First-principles data

1. orthorhombic MnFeGaO4 [Imma, #74]: r2SCAN+U modulus of rigidity (G) 66 GPa, elastic modulus 177 GPa
2. tetragonal C9H8N4 [P42/n, #86]: r2SCAN+rVV10 modulus of rigidity (G) 4.3 GPa, elastic modulus 11.3 GPa, Poisson's ratio ν 0.33, D_calc 1.29 g/cm³, bulk modulus (K) 10.9 GPa, A^U 2.3
3. triclinic PtVS4 [P1, #1]: r2SCAN+rVV10 modulus of rigidity (G) 23.1 GPa, elastic modulus 58.7 GPa, Poisson's ratio ν 0.27, D_calc 5.41 g/cm³, bulk modulus (K) 32.9 GPa, A^U 5.8
4. tetragonal Fe3Ir2 [I4/mmm, #139]: r2SCAN modulus of rigidity (G) 92 GPa, elastic modulus 243 GPa
5. monoclinic Cu2CdGeSe3S [Cm, #8]: r2SCAN modulus of rigidity (G) 26.0 GPa, elastic modulus 69.1 GPa, Poisson's ratio ν 0.33, D_calc 5.43 g/cm³, bulk modulus (K) 66.9 GPa, A^U 0.91
6. orthorhombic Cu5Au [Cmmm, #65]: r2SCAN modulus of rigidity (G) 50.4 GPa, elastic modulus 137 GPa, Poisson's ratio ν 0.36, D_calc 11.4 g/cm³, bulk modulus (K) 161 GPa, A^U 1.3
7. Pd2NiSn [P4/mmm]: r2SCAN modulus of rigidity (G) 67.7 GPa, elastic modulus 179 GPa, Poisson's ratio ν 0.33, D_calc 10.8 g/cm³, bulk modulus (K) 172 GPa, A^U 0.37
8. cubic rubidium lead trichloride: r2SCAN modulus of rigidity (G) 10 GPa, elastic modulus 25 GPa
9. monoclinic HfTi4N4 [C2/m, #12]: r2SCAN modulus of rigidity (G) 130 GPa, elastic modulus 330 GPa
10. gratonite Pb9As4S15: r2SCAN+rVV10 modulus of rigidity (G) 16.8 GPa, elastic modulus 43.5 GPa, Poisson's ratio ν 0.29, D_calc 6.17 g/cm³, bulk modulus (K) 34.9 GPa, A^U 0.68; vs lab value: density 6.22 g/cm³ (gratonite)
11. rhombohedral Li4BaP2 [R-3m, #166]: r2SCAN modulus of rigidity (G) 33 GPa, elastic modulus 78 GPa
12. tetragonal Zr2Co5GaB2 [P4/mbm, #127]: r2SCAN modulus of rigidity (G) 105 GPa, elastic modulus 267 GPa, Poisson's ratio ν 0.27, D_calc 8.22 g/cm³, bulk modulus (K) 192 GPa, A^U 0.36